First-principles data

## BaCaMg2P2F2 (P4/nmm)
r2SCAN meta-GGA results
unit cell volume: 320.5 Å³
number of formula units Z: 2